First-principles data

Al2Ag3Ca (P6/mmm, No. 191); r2SCAN meta-GGA; colour CIELAB (L*) 81; colour CIELAB (a*) -5; colour CIELAB (b*) 5; colour CIELAB (C*) 7
Zn2PdIrS5 (Cmcm); r2SCAN+rVV10; net moment 0.00 μB/atom
Bi2(CO3)3 (I213); HSE06 hybrid DFT; calculated band gap 5.17 eV
Au2ZrSc2 (P4/mbm, No. 127); r2SCAN meta-GGA; field gradient Vzz (Sc) -1.57 ×10²¹ V/m²; field gradient's asymmetry (Sc) 0.29; quadrupole coupling size (Sc) 8.37 MHz; highest NQR line (Sc) 1.78 MHz; field gradient Vzz (Zr) 6.21 ×10²¹ V/m²; field gradient's asymmetry (Zr) 0.00
GaPt2Pd8 (C2/m, No. 12); r2SCAN meta-GGA; elastic constant (C44) 78.2 GPa; elastic constant (C55) 30.5 GPa; elastic constant (C66) 75.5 GPa; elastic constant (C15) -13.5 GPa; elastic constant (C25) -5.2 GPa; elastic constant (C35) 16.8 GPa
W3Os/amorphous SiO2 interface; r2SCAN with HSE06 band edges (remark: a learned potential made the glass; doubtful); hole barrier 4.98 eV
Ni3Y5 (P6_3/mcm, No. 193); r2SCAN meta-GGA; energy of formation -0.20 eV/atom
InZn2Ag3 (Pmmn, No. 59); r2SCAN meta-GGA; reflectance (450 nm) 71 %; reflectance (550 nm) 77 %; reflectance (633 nm) 74 %; reflectance (650 nm) 73 %
Sr2Ni3Al9 (C2/c); r2SCAN meta-GGA; electrons per atom (filled shells, Ni 3d) 8.9; band centre from the Fermi level (filled shells, Ni 3d) -2.19 eV; electrons per atom (filled shells, Al 3p) 2.3; band centre from the Fermi level (filled shells, Al 3p) -3.22 eV
FeNaRb2O3 (Cmme, No. 67); r2SCAN+U; energy of formation -1.64 eV/atom
Ga2Si2O7 (P21/c), Mg on Ga's site; r2SCAN with HSE06 band edges; transition level below conduction band (+1/0) 5.80 eV; transition level above valence band (0/-1) 1.56 eV; transition level below conduction band (0/-1) 4.27 eV
Tl2CdBr8 (C2/m); r2SCAN+rVV10; energy of formation -0.66 eV/atom
hafnium disulfide (R-3m, No. 166), hole-type charge carriers; r2SCAN + spin-orbit coupling (remark: The undoped crystal's own electrons and holes change the coefficient by 10 μV/K or more up to 10¹⁸ per cm³ at 900 K, and the second set's often at heavier doping and lower temperature too. Those values hang on the gap, and on giving electrons and holes the same relaxation time. r2SCAN usually makes a gap too narrow. HSE06 gives these bands a gap of 1.80 eV); Seebeck coefficient at 600 K (doping 1e+18 per cm³) 667 μV/K; Seebeck coefficient at 600 K (doping 1e+19 per cm³) 469 μV/K; Seebeck coefficient at 600 K (doping 1e+20 per cm³) 272 μV/K; Seebeck coefficient at 600 K (doping 1e+21 per cm³) 101 μV/K
CoEr6Br10 (P-1, No. 2), calculated at 600 K; r2SCAN+rVV10; lattice thermal conductivity (a) 0.60 W/(m K); lattice thermal conductivity (b) 0.48 W/(m K); lattice thermal conductivity (c) 0.46 W/(m K)
SrBa2O3 (Immm, No. 71), N_O, 2d site at (0.5, 0, 0.5), at the chemical potential limit giving the lowest defect formation energy; r2SCAN with HSE06 band edges; formation energy with Fermi level in mid gap 1.19 eV
Ni2FeSe4 (C2/m, No. 12), spin spiral with a rotation angle of 120°; DFT-LDA; net moment 0.00 μB/atom
Sc3Ti3In2 (Amm2); PET-OMat-S (machine-learned potential); lowest optical phonon at the zone centre (negative if imaginary) 91.28 cm⁻¹
K5CsAs2 (P3m1, No. 156); r2SCAN meta-GGA; bulk modulus 14 GPa
ReEuH9 (P6_3/mmc, No. 194); r2SCAN meta-GGA; electron mass (in the ab plane) 1.6 m_e; electron mass (along c) 0.85 m_e
C8H12CoN2O4S (Pmc21), (100) surface, ending in O over CoSO2, from the bulk band edges; r2SCAN+rVV10; surface ionization energy 6.80 eV
AgPt8 (P-31m, No. 162); r2SCAN meta-GGA; lattice constant a 4.839 Å; lattice constant c 6.847 Å; density 19.95 g/cm³; mean distance to the nearest neighbour 2.789 Å; shortest distance between two atoms 2.788 Å
Ga3RhMg3 (C2/m, No. 12); r2SCAN meta-GGA; mean Bader basin volume (Mg) 6.9 Å³; mean Bader basin volume (Rh) 27.4 Å³; mean Bader basin volume (Ga) 26.5 Å³
La2RuAl3 (P63/mmc); r2SCAN meta-GGA; colour CIELAB (L*) 80; colour CIELAB (a*) 0.00; colour CIELAB (b*) 0.00; colour CIELAB (C*) 1
Sn5Co2La4 (C2/m, No. 12); r2SCAN meta-GGA; elastic constant (C44) 49.7 GPa; elastic constant (C55) 45.7 GPa; elastic constant (C66) 33.0 GPa; elastic constant (C15) 2.5 GPa; elastic constant (C25) 1.3 GPa; elastic constant (C35) -0.5 GPa